Computed values

crystal & space group & functional & result & lab value \\
\hline
Cs$_{2}$LiCo(CN)$_{6}$ & Fm-3m, No. 225 & r²SCAN shifted to the HSE06 gap & refractive index in the long-wavelength limit 1.65; optical dielectric constant 2.72; n at 589 nm 1.67; Abbe number V$_{d}$ 52; direct absorption onset at α = 1 μm⁻¹ 6.94 eV; calculated absorption onset energy minus bandgap 0.17 eV & - \\
Cs$_{4}$Tc$_{6}$Se$_{13}$ & C2/c, No. 15 & r²SCAN+rVV10 shifted to the HSE06 gap & refractive index in the long-wavelength limit 2.92; optical dielectric constant 8.52; n at 589 nm 3.52; Δn (long-wavelength limit) 0.118; birefringence (λ = 589 nm) 0.285; direct absorption onset at α = 1 μm⁻¹ 1.77 eV & - \\
Ga4SnS7 & Pmn21 & r²SCAN shifted to the HSE06 gap & refractive index in the long-wavelength limit 2.37; optical dielectric constant 5.60; n at 589 nm 2.49; Δn (long-wavelength limit) 0.035; birefringence (λ = 589 nm) 0.051; Abbe number V$_{d}$ 15 & - \\
KLi$_{2}$As & Pmmn, No. 59 & r²SCAN shifted to the HSE06 gap & refractive index in the long-wavelength limit 2.39; optical dielectric constant 5.71; n at 589 nm 2.76; Δn (long-wavelength limit) 0.076; birefringence (λ = 589 nm) 0.306; direct absorption onset at α = 1 μm⁻¹ 1.91 eV & - \\
ordered Mg$_{0.2}$Cd$_{0.8}$Se & I-4, No. 82 & r²SCAN+rVV10 shifted to the HSE06 gap & refractive index in the long-wavelength limit 2.39; optical dielectric constant 5.70; n at 589 nm 2.67; Δn (long-wavelength limit) 0.000; birefringence (λ = 589 nm) 0.003; direct absorption onset at α = 1 μm⁻¹ 1.96 eV & - \\
PbAuO$_{2}$ & P-1, No. 2 & r²SCAN shifted to the HSE06 gap & refractive index in the long-wavelength limit 2.59; optical dielectric constant 6.69; n at 589 nm 2.87; Δn (long-wavelength limit) 0.337; birefringence (λ = 589 nm) 0.493; direct absorption onset at α = 1 μm⁻¹ 2.15 eV & - \\
CsRbMnCl$_{4}$ & P2$_{1}$/m, No. 11 & r²SCAN+U+rVV10 shifted to the HSE06 gap & refractive index in the long-wavelength limit 1.65; optical dielectric constant 2.71; n at 589 nm 1.67; Δn (long-wavelength limit) 0.011; birefringence (λ = 589 nm) 0.012; Abbe number V$_{d}$ 44 & - \\
Cs$_{3}$Pm$_{2}$YS$_{6}$ & C2/m, No. 12 & r²SCAN+rVV10 shifted to the HSE06 gap & refractive index in the long-wavelength limit 2.17; optical dielectric constant 4.73; n at 589 nm 2.28; Δn (long-wavelength limit) 0.066; birefringence (λ = 589 nm) 0.083; Abbe number V$_{d}$ 14 & - \\
Rb$_{5}$CuP$_{2}$ & P6$_{3}$/mmc, No. 194 & r²SCAN+rVV10 shifted to the HSE06 gap & refractive index in the long-wavelength limit 2.39; optical dielectric constant 5.71; n at 589 nm 3.27; Δn (long-wavelength limit) 0.420; birefringence (λ = 589 nm) 1.137; direct absorption onset at α = 1 μm⁻¹ 1.48 eV & - \\
RbLiY2Se4 & Cmcm & r²SCAN+rVV10 shifted to the HSE06 gap & refractive index in the long-wavelength limit 2.35; optical dielectric constant 5.53; n at 589 nm 2.51; Δn (long-wavelength limit) 0.050; birefringence (λ = 589 nm) 0.075; direct absorption onset at α = 1 μm⁻¹ 2.80 eV & - \\
Na$_{2}$SnSiO$_{4}$(CO$_{3}$) & P2$_{1}$/m, No. 11 & r²SCAN shifted to the HSE06 gap & refractive index in the long-wavelength limit 1.58; optical dielectric constant 2.49; n at 589 nm 1.59; Δn (long-wavelength limit) 0.072; birefringence (λ = 589 nm) 0.075; Abbe number V$_{d}$ 57 & - \\
C$_{5}$H$_{11}$F$_{4}$N$_{2}$P & P-1, No. 2 & r²SCAN+rVV10 shifted to the HSE06 gap & refractive index in the long-wavelength limit 1.59; optical dielectric constant 2.52; n at 589 nm 1.61; Δn (long-wavelength limit) 0.167; birefringence (λ = 589 nm) 0.189; Abbe number V$_{d}$ 46 & - \\
BaSn2Te3 & P-3m1 & r²SCAN+rVV10 shifted to the HSE06 gap & refractive index in the long-wavelength limit 3.88; optical dielectric constant 15.0; n at 589 nm 5.59; Δn (long-wavelength limit) 0.261; birefringence (λ = 589 nm) 0.764; direct absorption onset at α = 1 μm⁻¹ 1.41 eV & - \\
ordered Sn$_{0.75}$Ge$_{0.25}$O$_{2}$ & Immm, No. 71 & r²SCAN shifted to the HSE06 gap & refractive index in the long-wavelength limit 1.94; optical dielectric constant 3.77; n at 589 nm 1.98; Δn (long-wavelength limit) 0.081; birefringence (λ = 589 nm) 0.075; Abbe number V$_{d}$ 32 & - \\
Sr2PdTiO6 & I4/m & r²SCAN shifted to the HSE06 gap & refractive index in the long-wavelength limit 2.51; optical dielectric constant 6.28; n at 589 nm 2.74; Δn (long-wavelength limit) 0.029; birefringence (λ = 589 nm) 0.059; direct absorption onset at α = 1 μm⁻¹ 2.52 eV & - \\
K2SmTbO4 & P2/m & r²SCAN shifted to the HSE06 gap & refractive index in the long-wavelength limit 1.82; optical dielectric constant 3.31; n at 589 nm 1.85; Δn (long-wavelength limit) 0.082; birefringence (λ = 589 nm) 0.089; Abbe number V$_{d}$ 39 & - \\
MgBe$_{2}$F$_{6}$ & C2/c, No. 15 & r²SCAN shifted to the HSE06 gap & refractive index in the long-wavelength limit 1.34; optical dielectric constant 1.80; n at 589 nm 1.34; Δn (long-wavelength limit) 0.003; birefringence (λ = 589 nm) 0.003; Abbe number V$_{d}$ 150 & - \\
hexagonal perovskite rubidium magnesium hydride & P6$_{3}$/mmc, No. 194 & r²SCAN shifted to the HSE06 gap & refractive index in the long-wavelength limit 1.79; optical dielectric constant 3.19; n at 589 nm 1.83; Δn (long-wavelength limit) 0.002; birefringence (λ = 589 nm) 0.003; Abbe number V$_{d}$ 25 & - \\
RbBr$_{2}$F$_{11}$ & I4/mcm, No. 140 & r²SCAN shifted to the HSE06 gap & refractive index in the long-wavelength limit 1.61; optical dielectric constant 2.58; n at 589 nm 1.65; Δn (long-wavelength limit) 0.033; birefringence (λ = 589 nm) 0.052; Abbe number V$_{d}$ 19 & - \\
TlAlSn$_{2}$F$_{8}$ & P-1, No. 2 & r²SCAN shifted to the HSE06 gap & refractive index in the long-wavelength limit 1.75; optical dielectric constant 3.05; n at 589 nm 1.79; Δn (long-wavelength limit) 0.087; birefringence (λ = 589 nm) 0.112; Abbe number V$_{d}$ 24 & - \\
NiPd$_{3}$O$_{6}$ & Cmmm, No. 65 & r²SCAN+U shifted to the HSE06 gap & refractive index in the long-wavelength limit 3.39; optical dielectric constant 11.5; n at 589 nm 3.97; Δn (long-wavelength limit) 0.298; birefringence (λ = 589 nm) 0.468; direct absorption onset at α = 1 μm⁻¹ 1.06 eV & - \\
Ba3SnP4 & Pnma & r²SCAN+rVV10 shifted to the HSE06 gap & refractive index in the long-wavelength limit 3.36; optical dielectric constant 11.3; n at 589 nm 3.35; Δn (long-wavelength limit) 0.690; birefringence (λ = 589 nm) 1.077; direct absorption onset at α = 1 μm⁻¹ 1.30 eV & - \\
cinnabar-type mercuric telluride & - & r²SCAN+rVV10 shifted to the HSE06 gap & refractive index in the long-wavelength limit 3.73; optical dielectric constant 13.9; n at 589 nm 5.81; Δn (long-wavelength limit) 0.406; birefringence (λ = 589 nm) 1.577; direct absorption onset at α = 1 μm⁻¹ 1.20 eV & HgTe (F-43m): refractive index = 3.7; HgTe (phase not stated): electronic permittivity = 14 (1.4e+18 carriers per cm³, 296 K, n-type, background value at plasma edge, in 22.4 kG field, infrared magnetoplasma reflection) \\
Na$_{2}$Li$_{2}$PaS$_{4}$ & C2/m, No. 12 & r²SCAN shifted to the HSE06 gap & refractive index in the long-wavelength limit 2.05; optical dielectric constant 4.19; n at 589 nm 2.13; Δn (long-wavelength limit) 0.105; birefringence (λ = 589 nm) 0.125; direct absorption onset at α = 1 μm⁻¹ 2.56 eV & - \\